Computed values

r2SCAN gives CsAgAsCl6 (C2) a cell volume (18 atoms) of 609.4 Å³.
PBEsol predicts that hexagonal WP (No. 187) has a volume of the conventional unit cell (2 atoms) of 28.59 Å³.